First-principles data

Crystal, Symmetry, System, Theory, Remark, Result, measured
GaSb2BAs4, P3m1, in the unit cell of GaAl2BAs4, r2SCAN-L, -, mean density of states in a window of roughly ±0.2 eV centred on E_F 0.436 states/eV per atom, -
Ru5Nb2Ta2, Immm, -, SCAN+rVV10, -, calculated E_gap 0.00 eV, -
Rh5Mo4V, Pmmm, -, r²SCAN, -, bare Drude plasma energy 6.68 eV; smallest eigenvalue of the unscreened plasma frequency tensor 6.19 eV; lowest volume plasmon energy E_p 10.12 eV; plasmonic quality factor −ε_1/ε_2 at 633 nm 0.11; fraction of incident sunlight absorbed by an opaque specimen 31 %; visible transmittance T_vis at a film thickness of 10 nm 9 %, -
Zr2Hf2HgSr3O12, P1, -, DD-RSH-CAM with spin-orbit coupling, -, calculated minimum direct energy gap less the fundamental gap with the dielectric-dependent range-separated hybrid DD-RSH-CAM 0.02 eV, -
GeSiSe3, C2/m, excess electron self-trapped as a small polaron, r2SCAN+rVV10, no self-trapped carrier was found, trapping energy E_trap 0.00 eV, -
alumotantite (TaAlO4), -, -, r²SCAN, -, formation enthalpy -3.21 eV/atom, -
CuRh2Ta, Fm-3m, -, r²SCAN, -, wavelength at the reflectance minimum 620 nm; reflectance at the dip minimum 39 %, -
W2GeSi3, Cm, -, PET-OMAD-S (machine-learned potential), -, bulk modulus K 208 GPa, -
Sc2MoB6, P6/mmm, -, r²SCAN, -, mean density of states in a window of roughly ±0.2 eV centred on E_F 0.147 states/eV per atom, -
CoNi3SiGe, P3m1, at 9 GPa, r²SCAN, -, volume 10.6 Å3/atom, -
tungstenite (WS2), P6_3/mmc, silicon substitutional on tungsten (Si(W)), HSE, -, "ZPL energy for hole capture by the -2 charge state 0.93 eV; lattice reorganization energy λ (h⁺ capture, initial q = -2) 0.05 eV; emission peak energy for radiative hole capture in charge state -2 0.88 eV; emission bandwidth at room temperature for hole capture by a center of charge -2 0.12 eV", -
CrV5P6O24, P1, -, r2SCAN+U, -, principal component of the electric field gradient at the chromium site 1.09 ×10²¹ V/m²; electric field gradient asymmetry η at the chromium nucleus 0.44; magnitude of the Cr quadrupole coupling constant 3.96 MHz; highest Cr NQR frequency 2.04 MHz, -
V2NbBa3O9, Cm, -, HSE, -, maximum absolute site-projected moment within V spheres 1.47 μ_B, -
(100) NiLaSiN surface, P4/nmm, film 5.7 angstroms in thickness, LDA, -, work function φ 3.23 eV, -
Zn5PtNi2Mg2, P4/mbm, -, r²SCAN, -, bandgap calculated with spin–orbit coupling (SOC) 0.00 eV, -
nitratine (NaNO3), -, -, GGA-PBEsol, -, lowest ω_opt(Γ) (< 0 if imaginary) 65.64 cm-1, -
CdI2-type SnSe2, -, "calcium substitutional on tin (Ca(Sn)), substituted fraction x = 1/9", HSE06+D3(BJ), -, calculated largest energy gap near the Fermi level 0.732 eV; calculated occupied-unoccupied gap 0.000 eV, undoped SnSe2 (P-3m1): band gap 1.0 eV
YBa2GeS5, Cmc2_1, -, r2SCAN+rVV10, -, stiffness coefficient c11 127 GPa; stiffness coefficient c12 30.0 GPa; stiffness coefficient c13 31.5 GPa; stiffness coefficient c22 63.1 GPa; stiffness coefficient c23 30.5 GPa; stiffness coefficient c33 56.4 GPa, -
TiTe2–GaSe monolayer interface, -, -, r2SCAN+rVV10, -, rigid work of separation 0.270 J/m²; interfacial spacing 3.42 Å; contact work function 5.03 eV; change in vacuum level upon adsorption of the 2D material -0.150 eV, -
C10H13N2O7Re, P-1, -, r2SCAN+rVV10, -, formation enthalpy -0.57 eV/atom, -
SnMgSc, P4/nmm, -, r²SCAN, -, average QTAIM charge of Sc 1.42 e; average QTAIM charge of Mg 1.43 e; average QTAIM charge of Sn -2.84 e, -
"Fm-3m NbC(100) on Fm-3m Cu(100), fit 3", -, -, r2SCAN+rVV10, -, W_sep 2.39 J/m²; smallest cross-interface atomic separation 1.99 Å; work function of NbC minus that of Cu -0.905 eV, -
C4H14I6N2Pb, P2_1/c, -, r2SCAN+rVV10, -, m*_e (∥ layers) 0.33 m₀; m*_DOS (electrons) 0.97 m₀; effective conduction band density of states (300 K) 2.4e+19 cm⁻³; E_CB2 − E_CB1 0.02 eV; effective mass of holes 0.79 m₀; in-plane hole mass 0.60 m₀, -
(110) AuNiTaTi surface, P4mm, film 6.7 angstroms in thickness, r²SCAN, -, surface energy σ 2.09 J/m², -